Q: What does r2SCAN+rVV10 give for MgGeF4 in #5?
A: The C11 is 48.1 GPa, the C12 is 7.7 GPa, the C13 is 13.3 GPa, the C22 is 68.5 GPa, the C23 is 23.8 GPa and the C33 is 53.4 GPa.